Computed values

Formula  Theory  Remark  Result
glassy In-Ga-Sn-O (cation ratio In:Ga:Sn = 47:30:23)  r²SCAN+rVV10  a learned potential made the glass; this method failed its lab check; its conductivities tend to be low  Allen-Feldman thermal conductivity at 600 K 0.916 W m-1 K-1
glassy Sb–Te–Se (30 at.% Sb, 24 at.% Te and 46 at.% Se)  r²SCAN+rVV10  a learned potential made the glass; this method failed its lab check; its conductivities tend to be low  Allen-Feldman thermal conductivity at 100 K 0.150 W m-1 K-1; Allen-Feldman thermal conductivity at 150 K 0.158 W m-1 K-1; Allen-Feldman thermal conductivity at 200 K 0.161 W m-1 K-1; Allen-Feldman thermal conductivity at 250 K 0.162 W m-1 K-1; Allen-Feldman thermal conductivity at 400 K 0.164 W m-1 K-1; Allen-Feldman thermal conductivity at 500 K 0.164 W m-1 K-1
glassy C:H (5 at.% H, mass density 2.440 g cm⁻³)  r²SCAN+rVV10  a learned potential made the glass; this method failed its lab check; its conductivities tend to be low  Allen-Feldman thermal conductivity at 600 K 2.93 W m-1 K-1
glassy tantalum hafnium zirconium niobium oxide (Hf/(Ta+Hf+Zr+Nb) = 0.27, Zr/(Ta+Hf+Zr+Nb) = 0.1, Nb/(Ta+Hf+Zr+Nb) = 0.08)  r²SCAN+rVV10  a learned potential made the glass; this method failed its lab check; its conductivities tend to be low  Allen-Feldman thermal conductivity at 600 K 0.850 W m-1 K-1
glassy zinc gallium oxide (Ga/(Zn+Ga) = 0.36)  r²SCAN+rVV10  a learned potential made the glass; this method failed its lab check; its conductivities tend to be low  Allen-Feldman thermal conductivity at 100 K 0.484 W m-1 K-1; Allen-Feldman thermal conductivity at 150 K 0.619 W m-1 K-1; Allen-Feldman thermal conductivity at 200 K 0.708 W m-1 K-1; Allen-Feldman thermal conductivity at 250 K 0.767 W m-1 K-1; Allen-Feldman thermal conductivity at 400 K 0.858 W m-1 K-1; Allen-Feldman thermal conductivity at 500 K 0.885 W m-1 K-1
glassy tantalum silicon titanium oxide (Si/(Ta+Si+Ti) = 0.43, Ti/(Ta+Si+Ti) = 0.07)  r²SCAN+rVV10  a learned potential made the glass; this method failed its lab check; its conductivities tend to be low  Allen-Feldman thermal conductivity at 600 K 0.786 W m-1 K-1
glassy SiTe (atomic ratio Si:Te = 20:80)  r²SCAN+rVV10  a learned potential made the glass; this method failed its lab check; its conductivities tend to be low  Allen-Feldman thermal conductivity at 100 K 0.105 W m-1 K-1; Allen-Feldman thermal conductivity at 150 K 0.109 W m-1 K-1; Allen-Feldman thermal conductivity at 200 K 0.110 W m-1 K-1; Allen-Feldman thermal conductivity at 250 K 0.111 W m-1 K-1; Allen-Feldman thermal conductivity at 400 K 0.112 W m-1 K-1; Allen-Feldman thermal conductivity at 500 K 0.113 W m-1 K-1
glassy Ge–Si–Te–Se (17 at.% Ge, 14 at.% Si, 12 at.% Te and 57 at.% Se)  r²SCAN+rVV10  a learned potential made the glass; this method failed its lab check; its conductivities tend to be low  Allen-Feldman thermal conductivity at 600 K 0.133 W m-1 K-1
glassy tantalum silicon titanium oxide (Si/(Ta+Si+Ti) = 0.24, Ti/(Ta+Si+Ti) = 0.13)  r²SCAN+rVV10  a learned potential made the glass; this method failed its lab check; its conductivities tend to be low  Allen-Feldman thermal conductivity at 100 K 0.340 W m-1 K-1; Allen-Feldman thermal conductivity at 150 K 0.454 W m-1 K-1; Allen-Feldman thermal conductivity at 200 K 0.537 W m-1 K-1; Allen-Feldman thermal conductivity at 250 K 0.601 W m-1 K-1; Allen-Feldman thermal conductivity at 400 K 0.718 W m-1 K-1; Allen-Feldman thermal conductivity at 500 K 0.760 W m-1 K-1
glassy Si0.415N0.585:H (25.8 at.% H, mass density 2.3 g cm⁻³)  r²SCAN+rVV10  a learned potential made the glass; this method failed its lab check; its conductivities tend to be low  Allen-Feldman thermal conductivity at 600 K 1.19 W m-1 K-1
glassy aluminum silicon hafnium oxide (Si/(Al+Si+Hf) = 0.28, Hf/(Al+Si+Hf) = 0.23)  r²SCAN+rVV10  a learned potential made the glass; this method failed its lab check; its conductivities tend to be low  Allen-Feldman thermal conductivity at 600 K 1.07 W m-1 K-1
glassy In–Ge–As–Te (8 at.% In, 9 at.% Ge, 10 at.% As and 73 at.% Te)  r²SCAN+rVV10  a learned potential made the glass; this method failed its lab check; its conductivities tend to be low  Allen-Feldman thermal conductivity at 600 K 0.130 W m-1 K-1
glassy Ge–Se–S (47 at.% Ge, 21 at.% Se and 32 at.% S)  r²SCAN+rVV10  a learned potential made the glass; this method failed its lab check; its conductivities tend to be low  Allen-Feldman thermal conductivity at 600 K 0.218 W m-1 K-1
glassy tin zinc gallium zirconium oxide (Zn/(Sn+Zn+Ga+Zr) = 0.21, Ga/(Sn+Zn+Ga+Zr) = 0.2, Zr/(Sn+Zn+Ga+Zr) = 0.14)  r²SCAN+rVV10  a learned potential made the glass; this method failed its lab check; its conductivities tend to be low  Allen-Feldman thermal conductivity at 100 K 0.465 W m-1 K-1; Allen-Feldman thermal conductivity at 150 K 0.632 W m-1 K-1; Allen-Feldman thermal conductivity at 200 K 0.748 W m-1 K-1; Allen-Feldman thermal conductivity at 250 K 0.828 W m-1 K-1; Allen-Feldman thermal conductivity at 400 K 0.954 W m-1 K-1; Allen-Feldman thermal conductivity at 500 K 0.993 W m-1 K-1
glassy As–Sb–Te (35 at.% As, 12 at.% Sb and 53 at.% Te)  r²SCAN+rVV10  a learned potential made the glass; this method failed its lab check; its conductivities tend to be low  Allen-Feldman thermal conductivity at 600 K 0.138 W m-1 K-1
glassy zinc tungsten indium oxide (W/(Zn+W+In) = 0.2, In/(Zn+W+In) = 0.12)  r²SCAN+rVV10  a learned potential made the glass; this method failed its lab check; its conductivities tend to be low  Allen-Feldman thermal conductivity at 100 K 0.381 W m-1 K-1; Allen-Feldman thermal conductivity at 150 K 0.481 W m-1 K-1; Allen-Feldman thermal conductivity at 200 K 0.546 W m-1 K-1; Allen-Feldman thermal conductivity at 250 K 0.590 W m-1 K-1; Allen-Feldman thermal conductivity at 400 K 0.659 W m-1 K-1; Allen-Feldman thermal conductivity at 500 K 0.681 W m-1 K-1
amorphous Ge22Sb13S44Se21  r²SCAN+rVV10  a learned potential made the glass; this method failed its lab check; its conductivities tend to be low  Allen-Feldman thermal conductivity at 600 K 0.172 W m-1 K-1
glassy Si–Se (35 at.% Si and 65 at.% Se)  r²SCAN+rVV10  a learned potential made the glass; this method failed its lab check; its conductivities tend to be low  Allen-Feldman thermal conductivity at 600 K 0.183 W m-1 K-1
glassy HfSiON (20 at.% Hf, 18.5 at.% Si, 30.8 at.% O and 30.8 at.% N)  r²SCAN+rVV10  a learned potential made the glass; this method failed its lab check; its conductivities tend to be low  Allen-Feldman thermal conductivity at 100 K 0.325 W m-1 K-1; Allen-Feldman thermal conductivity at 150 K 0.462 W m-1 K-1; Allen-Feldman thermal conductivity at 200 K 0.572 W m-1 K-1; Allen-Feldman thermal conductivity at 250 K 0.657 W m-1 K-1; Allen-Feldman thermal conductivity at 400 K 0.811 W m-1 K-1; Allen-Feldman thermal conductivity at 500 K 0.864 W m-1 K-1
amorphous As30Se50Te20  r²SCAN+rVV10  a learned potential made the glass; this method failed its lab check; its conductivities tend to be low  Allen-Feldman thermal conductivity at 600 K 0.146 W m-1 K-1
glassy aluminum zirconium gallium titanium oxide (Zr/(Al+Zr+Ga+Ti) = 0.39, Ga/(Al+Zr+Ga+Ti) = 0.17, Ti/(Al+Zr+Ga+Ti) = 0.05)  r²SCAN+rVV10  a learned potential made the glass; this method failed its lab check; its conductivities tend to be low  Allen-Feldman thermal conductivity at 600 K 1.26 W m-1 K-1
glassy hafnium lanthanum aluminum zirconium oxide (La/(Hf+La+Al+Zr) = 0.31, Al/(Hf+La+Al+Zr) = 0.15, Zr/(Hf+La+Al+Zr) = 0.12)  r²SCAN+rVV10  a learned potential made the glass; this method failed its lab check; its conductivities tend to be low  Allen-Feldman thermal conductivity at 100 K 0.390 W m-1 K-1; Allen-Feldman thermal conductivity at 150 K 0.538 W m-1 K-1; Allen-Feldman thermal conductivity at 200 K 0.648 W m-1 K-1; Allen-Feldman thermal conductivity at 250 K 0.725 W m-1 K-1; Allen-Feldman thermal conductivity at 400 K 0.848 W m-1 K-1; Allen-Feldman thermal conductivity at 500 K 0.885 W m-1 K-1
glassy Si–C–N–O (65 at.% Si, 8 at.% C, 18 at.% N and 9 at.% O, mass density 2.671 g cm⁻³)  r²SCAN+rVV10  a learned potential made the glass; this method failed its lab check; its conductivities tend to be low  Allen-Feldman thermal conductivity at 100 K 0.429 W m-1 K-1; Allen-Feldman thermal conductivity at 150 K 0.614 W m-1 K-1; Allen-Feldman thermal conductivity at 200 K 0.731 W m-1 K-1; Allen-Feldman thermal conductivity at 250 K 0.805 W m-1 K-1; Allen-Feldman thermal conductivity at 400 K 0.912 W m-1 K-1; Allen-Feldman thermal conductivity at 500 K 0.943 W m-1 K-1
glassy germanium silicon oxide (Ge0.5Si0.5O2)  r²SCAN+rVV10  a learned potential made the glass; this method failed its lab check; its conductivities tend to be low  Allen-Feldman thermal conductivity at 100 K 0.399 W m-1 K-1; Allen-Feldman thermal conductivity at 150 K 0.511 W m-1 K-1; Allen-Feldman thermal conductivity at 200 K 0.580 W m-1 K-1; Allen-Feldman thermal conductivity at 250 K 0.627 W m-1 K-1; Allen-Feldman thermal conductivity at 400 K 0.710 W m-1 K-1; Allen-Feldman thermal conductivity at 500 K 0.740 W m-1 K-1
amorphous SiO2  r²SCAN+rVV10  a learned potential made the glass; this method failed its lab check; its conductivities tend to be low  Allen-Feldman thermal conductivity at 100 K 0.495 W m-1 K-1; Allen-Feldman thermal conductivity at 150 K 0.691 W m-1 K-1; Allen-Feldman thermal conductivity at 200 K 0.827 W m-1 K-1; Allen-Feldman thermal conductivity at 250 K 0.925 W m-1 K-1; Allen-Feldman thermal conductivity at 400 K 1.10 W m-1 K-1; Allen-Feldman thermal conductivity at 500 K 1.16 W m-1 K-1
glassy silicon germanium strontium oxide (Ge/(Si+Ge+Sr) = 0.2, Sr/(Si+Ge+Sr) = 0.1)  r²SCAN+rVV10  a learned potential made the glass; this method failed its lab check; its conductivities tend to be low  Allen-Feldman thermal conductivity at 600 K 0.877 W m-1 K-1
glassy Ge–Se (28 at.% Ge and 72 at.% Se)  r²SCAN+rVV10  a learned potential made the glass; this method failed its lab check; its conductivities tend to be low  Allen-Feldman thermal conductivity at 100 K 0.128 W m-1 K-1; Allen-Feldman thermal conductivity at 150 K 0.138 W m-1 K-1; Allen-Feldman thermal conductivity at 200 K 0.143 W m-1 K-1; Allen-Feldman thermal conductivity at 250 K 0.145 W m-1 K-1; Allen-Feldman thermal conductivity at 400 K 0.148 W m-1 K-1; Allen-Feldman thermal conductivity at 500 K 0.149 W m-1 K-1
amorphous In60Sn30Zn10 oxide  r²SCAN+rVV10  a learned potential made the glass; this method failed its lab check; its conductivities tend to be low  Allen-Feldman thermal conductivity at 600 K 0.913 W m-1 K-1
glassy SiAlON (27.9 at.% Si, 12.5 at.% Al, 29.8 at.% O and 29.8 at.% N)  r²SCAN+rVV10  a learned potential made the glass; this method failed its lab check; its conductivities tend to be low  Allen-Feldman thermal conductivity at 100 K 0.491 W m-1 K-1; Allen-Feldman thermal conductivity at 150 K 0.777 W m-1 K-1; Allen-Feldman thermal conductivity at 200 K 0.995 W m-1 K-1; Allen-Feldman thermal conductivity at 250 K 1.16 W m-1 K-1; Allen-Feldman thermal conductivity at 400 K 1.44 W m-1 K-1; Allen-Feldman thermal conductivity at 500 K 1.54 W m-1 K-1
glassy hafnium titanium oxide (Hf0.6Ti0.4O2)  r²SCAN+rVV10  a learned potential made the glass; this method failed its lab check; its conductivities tend to be low  Allen-Feldman thermal conductivity at 100 K 0.400 W m-1 K-1; Allen-Feldman thermal conductivity at 150 K 0.576 W m-1 K-1; Allen-Feldman thermal conductivity at 200 K 0.712 W m-1 K-1; Allen-Feldman thermal conductivity at 250 K 0.813 W m-1 K-1; Allen-Feldman thermal conductivity at 400 K 0.978 W m-1 K-1; Allen-Feldman thermal conductivity at 500 K 1.03 W m-1 K-1
amorphous Ge43Te57  r²SCAN+rVV10  a learned potential made the glass; this method failed its lab check; its conductivities tend to be low  Allen-Feldman thermal conductivity at 100 K 0.143 W m-1 K-1; Allen-Feldman thermal conductivity at 150 K 0.149 W m-1 K-1; Allen-Feldman thermal conductivity at 200 K 0.151 W m-1 K-1; Allen-Feldman thermal conductivity at 250 K 0.152 W m-1 K-1; Allen-Feldman thermal conductivity at 400 K 0.153 W m-1 K-1; Allen-Feldman thermal conductivity at 500 K 0.154 W m-1 K-1
glassy silicon aluminum titanium oxide (Al/(Si+Al+Ti) = 0.4, Ti/(Si+Al+Ti) = 0.1)  r²SCAN+rVV10  a learned potential made the glass; this method failed its lab check; its conductivities tend to be low  Allen-Feldman thermal conductivity at 100 K 0.473 W m-1 K-1; Allen-Feldman thermal conductivity at 150 K 0.682 W m-1 K-1; Allen-Feldman thermal conductivity at 200 K 0.832 W m-1 K-1; Allen-Feldman thermal conductivity at 250 K 0.941 W m-1 K-1; Allen-Feldman thermal conductivity at 400 K 1.13 W m-1 K-1; Allen-Feldman thermal conductivity at 500 K 1.20 W m-1 K-1